ordered Mg0.2Zn0.8O in #156 by DFT-r2SCAN -> single-crystal elastic constant C11 209 GPa, single-crystal elastic constant C12 124 GPa, single-crystal elastic constant C13 108 GPa, single-crystal elastic constant C33 205 GPa, single-crystal elastic constant C44 40.8 GPa, single-crystal elastic constant C14 -0.4 GPa
sodium tetraselenide (NaSe2) in #122 by r2SCAN+rVV10 -> single-crystal elastic constant C11 37.7 GPa, single-crystal elastic constant C12 14.2 GPa, single-crystal elastic constant C13 17.8 GPa, single-crystal elastic constant C33 31.9 GPa, single-crystal elastic constant C44 10.3 GPa, single-crystal elastic constant C66 9.2 GPa
Y3PdGe3 in #12 by DFT-r2SCAN -> single-crystal elastic constant C44 67.2 GPa, single-crystal elastic constant C55 53.0 GPa, single-crystal elastic constant C66 63.6 GPa, single-crystal elastic constant C15 -2.4 GPa, single-crystal elastic constant C25 4.6 GPa, single-crystal elastic constant C35 3.6 GPa
sodium aluminum molybdate (NaAlMo2O8) in #15 by DFT-r2SCAN -> single-crystal elastic constant C46 -7.5 GPa
C7H3NO4Pb in P21/c by r2SCAN+rVV10 -> single-crystal elastic constant C46 4.4 GPa
CaCu2Zn3 in #191 by DFT-r2SCAN -> single-crystal elastic constant C11 126 GPa, single-crystal elastic constant C12 52.4 GPa, single-crystal elastic constant C13 64.2 GPa, single-crystal elastic constant C33 161 GPa, single-crystal elastic constant C44 41.7 GPa
C4H6Cl4N2Te in P-1 by r2SCAN+rVV10 -> single-crystal elastic constant C24 0.0 GPa, single-crystal elastic constant C25 0.9 GPa, single-crystal elastic constant C26 0.8 GPa, single-crystal elastic constant C34 -2.3 GPa, single-crystal elastic constant C35 -0.6 GPa, single-crystal elastic constant C36 -0.9 GPa
La2CuS4 in #14 by DFT-r2SCAN -> single-crystal elastic constant C44 32.8 GPa, single-crystal elastic constant C55 25.2 GPa, single-crystal elastic constant C66 38.0 GPa, single-crystal elastic constant C15 1.7 GPa, single-crystal elastic constant C25 5.3 GPa, single-crystal elastic constant C35 14.6 GPa